Simulation summary

1. MnGa$_2$Se$_3$S (P1): r2SCAN magnetic moment per formula unit 0.00 μB
2. Ba$_4$CoCuO$_6$ (C2/m): HSE06 (remark: another spin order may be lower) magnetic moment per formula unit 2.00 μB